We ran GGA-PBEsol on NiAuSn in No. 139 and found that its lowest q = 0 optical phonon frequency ν_opt (minus sign if imaginary) is 64.33 cm⁻¹.

We ran r²SCAN on Cu2Ni in Cmcm and found that its density of states N(E) averaged over approximately EF ± 0.2 eV is 0.506 states/eV per atom, its modulus of rigidity (Hill average) is 70.31 GPa, its isotropic Young's modulus in the Voigt–Reuss–Hill (VRH) scheme is 187.2 GPa, its Poisson's ratio (Hill) is 0.331, its polycrystalline longitudinal sound velocity is 5.469 km/s and its speed of sound (shear waves, polycrystal) is 2.746 km/s.

When V3S2 in No. 139 is calculated with rVV10, the lowest q = 0 optical phonon frequency ν_opt (minus sign if imaginary) is 80.70 cm⁻¹.

When K2NpMoO6 in I4/mmm is calculated with r2SCAN+U, the absolute value of eQV_zz/h at the molybdenum nucleus is 3.48 MHz and the highest nuclear quadrupole resonance frequency of molybdenum is 1.05 MHz.

We ran r²SCAN on an interstitial Ne atom in Ni7PdSi8 in No. 2 (remark: with the framework broken) and found that its Ne–host binding energy for a single guest atom is -5.43 eV.

When a-In–Ge–Se–S (16 at.% In, 18 at.% Ge, 37 at.% Se and 29 at.% S) is calculated with r2SCAN+rVV10 (remark: a learned potential made the glass), the ρ is 4.18 g/cc.

When Ga2SiS(110) surface in No. 122 is calculated with the study of adsorption in HSE06+D4 (starting from r2SCAN's structures), the energy of adsorption of CO from the D4-corrected HSE06 hybrid functional is -0.41 eV.

When dhcp Co in P63/mmc is calculated with r²SCAN, the reflectivity at 450 nm is 68 %, the reflectivity at 550 nm is 67 %, the reflectivity at 633 nm is 67 % and the reflectivity at 650 nm is 66 %.

We ran r2SCAN + SOC on BaCu2SiTe4 in No. 23 (remark: The undoped crystal's own electrons and holes change the coefficient by 10 μV/K or more up to 10¹⁹ per cm³ at 300 K, up to 10¹⁹ at 600 K and up to 10²⁰ at 900 K, and the second set's often at heavier doping and lower temperature too. Those values, of which some even have their sign reversed, hang on the gap, and on giving electrons and holes the same relaxation time. r2SCAN usually makes a gap too narrow. HSE06 gives these bands a gap of 0.59 eV) and found that its intrinsic electrical conductivity in the a direction divided by the relaxation time at room temperature is 0.12 ×10¹⁸ per Ω m s, its intrinsic electrical conductivity in the a direction divided by the relaxation time at 600 K is 0.75 ×10¹⁸ per Ω m s, its intrinsic electrical conductivity in the a direction divided by the relaxation time at 900 K is 1.8 ×10¹⁸ per Ω m s, its undoped electrical conductivity over relaxation time along the b axis at room temperature is 0.15 ×10¹⁸ per Ω m s, its undoped electrical conductivity over relaxation time along the b axis at 600 K is 0.95 ×10¹⁸ per Ω m s and its undoped electrical conductivity over relaxation time along the b axis at 900 K is 2.2 ×10¹⁸ per Ω m s.

We ran rVV10 on strontium iodide in No. 166 and found that its calculated band gap is 3.36 eV.

When diffusion of O-site S via O vacancies in indium oxide (bixbyite, charge state +2) is calculated with r²SCAN (remark: this method missed its lab check), the migration energy for three-dimensional diffusion is 2.41 eV.

When MgTaPt2 in P4/mmm is calculated with r²SCAN, the shear modulus μ is 96.9 GPa, the elastic modulus is 246 GPa, the Poisson's ratio is 0.27, the mass density is 15.6 g/cc, the K is 178 GPa and the universal anisotropy factor AU is 0.47.

When Si on Ga's site in wolframite-type GaTaO4 in P2/c (in the growth that favours it most) is calculated with r2SCAN with HSE06 band edges, the formation energy for EF in the middle of the band gap is -0.10 eV.

When ordered BaCaSi0.5Ge0.5S4 in No. 6 is calculated with GGA-PBEsol, the mean high-frequency relative permittivity is 5.280 and the directionally averaged long-wavelength refractive index is 2.298.

When Cu2GeTe2Se in No. 36 is calculated with r2SCAN+rVV10, the C_abs/V of a small sphere in water (400–700 nm) is 11 μm²/μm³ and the C_abs/V of a small sphere in water (700–1350 nm) is 4.5 μm²/μm³.

When ScSb2 in No. 62 is calculated with r²SCAN, the real part of the relative permittivity at 633 nm is 10 and the imaginary part of the dielectric function at 633 nm is 26.